Task: estimate the GAM result for HfPt2Au [P4/mmm].
Answer: conventional cell volume 69.48 Å³ and number of atoms in the cell 4